Simulation summary

## hexagonal CaCoOTe (P6_3mc)
r²SCAN+U results
unit cell volume: 169.0 Å³
number of atoms in the cell: 8
volume per atom: 21.13 Å³